Computed values

r2SCAN+U predicts that FeIn$_2$SnO$_6$ [P1, triclinic] has a shortest Fe–O bond length of 2.03 Å, a shortest Sn–O bond length of 2.04 Å and a shortest In–O bond length of 2.11 Å.
r²SCAN gives the LaTa$_3$O$_9$(010) surface [Pnma, orthorhombic] (terminated by a half layer of LaO$_3$ over 2 O, from the bulk band edges) a VBM depth below vacuum of 6.58 eV.
r²SCAN predicts that C on Si's site next to interstitial O in alpha-quartz SiO2 [P3221] (remark: the host may rearrange around C_Si–O_i(+2)) has a binding energy of the complex for (C$_{\mathrm{Si}}$-O$_{\mathrm{i}}$) (q = +2) formed from C$_{\mathrm{Si}}$ (q = +1) + O$_{\mathrm{i}}$ (q = +1) (positive if bound) of 1.53 eV.
r2SCAN+U gives NaV(SO4)2 [C2/m] a net spin moment of 0.00 Bohr magnetons per atom.
r²SCAN gives TiW$_3$ [P4/mmm, tetragonal] a shear elastic modulus of 75.2 GPa, a modulus of elasticity in tension of 206 GPa, a lateral contraction ratio ν of 0.37, a ρ of 15.8 g cm⁻³, a bulk modulus of 261 GPa and a Ranganathan–Ostoja-Starzewski anisotropy index of 0.09.
MS1 predicts that Mg$_{\mathrm{Nb}}$ in cubic Laves phase NbCr$_2$ (1 in 8) has a substitution energy of 0.74 eV.
r2SCAN+rVV10 with HSE06 band edges gives titanium-site vanadium in TiSnO$_3$ [P2$_1$/m, monoclinic] (remark: further charges may be stable) a trap level E$_t$ − E$_v$ (+/0) of 1.01 eV, a donor ionization energy (+/0) of 2.07 eV, an acceptor ionization energy (0/−) of 1.92 eV, a trap depth E$_c$ − E$_t$ (0/−) of 1.17 eV, a trap level E$_t$ − E$_v$ (−/3−) of 2.62 eV and a trap depth E$_c$ − E$_t$ (−/3−) of 0.47 eV.
HSE06 predicts that (NO)(BrF$_4$) [I4cm, tetragonal] has a calculated VBM–CBM gap of 3.33 eV.
r²SCAN gives MgIrZnSi [P6$_3$mc, hexagonal] a bare Drude plasma energy of 5.43 eV, a lowest principal unscreened plasma frequency of 1.76 eV, a lowest bulk plasmon energy of 18.03 eV, a percentage of solar radiation absorbed by an opaque slab of 49 % and a width of the hyperbolic region of 0.61 eV.
r2SCAN+rVV10 gives Zn$_2$BeSe$_3$ [Imm2, orthorhombic] (temperature: 300) a r2SCAN BTE lattice thermal conductivity along c at 300 K of 16.77 W/m-K.
r²SCAN gives FeCuSn$_4$ [I4/mcm, tetragonal] an unsigned on-site spin magnetic moment (Fe, w/ SOC) of 2.37 μB.
r²SCAN gives Li2PO2N [Cmc21] (at 600 K) a lattice contribution to the thermal conductivity of 8.3 W/m-K, an isotopically pure κ$_{ph}$ of 8.3 W/m-K, a κ$_L$ at 100 nm grain size of 6.5 W/m-K, a phonon thermal diffusivity D$_{ph}$ of 2.2 mm²/s, a C$_V$ of 3.75 MJ/(m³ K) and a heat-capacity-weighted mean anharmonic linewidth relative to frequency (%) of 2.6.
HSE06 with spin–orbit coupling gives holes in the valence band of ordered CuIn$_{0.5}$Al$_{0.5}$SeS [P1, triclinic] a Seebeck coefficient α for a doping density of 1e+18/cm³ at 900 K of 747 uV/K, a Seebeck coefficient α for a doping density of 1e+19/cm³ at 900 K of 549 uV/K, a Seebeck coefficient α for a doping density of 1e+20/cm³ at 900 K of 354 uV/K and a Seebeck coefficient α for a doping density of 1e+21/cm³ at 900 K of 177 uV/K.
r2SCAN+rVV10 predicts that TiP$_2$S$_8$ [P$\bar{4}$n2, tetragonal] (at 600 K) has a third-order anharmonic force in classically sampled thermal configurations as a percent of the harmonic force of 23, a 4ph percentage of the scattering rate of heat-carrying modes of 22 and a wave-like tunneling share of κ$_L$ in percent of 41.
r²SCAN predicts that SrMgAuZn2 [Imm2] has a CIE 1976 lightness of 88, a CIELAB a* of 5, a CIELAB b* (+ yellow, − blue) of 10 and a C* of 12.
r2SCAN with spin–orbit coupling predicts that electrons in the conduction band of LiScS$_2$ [R$\bar{3}$m, rhombohedral] has a maximum PF/τ at 300 K of 14 ×10¹⁰ W/(m K² s), a maximum PF/τ at 600 K of 38 ×10¹⁰ W/(m K² s) and a maximum PF/τ at 900 K of 67 ×10¹⁰ W/(m K² s).